DFT results

Within r2SCAN+rVV10, Hf3P2S3 [P2/m] is found to have a unit cell volume (32 atoms) of 687.0 Å³.

Cs2Te3 [Cmc2_1] was studied in DFT-PBEsol, where its volume of the conventional unit cell equals 852.0 Å³ and its number of formula units Z equals 4.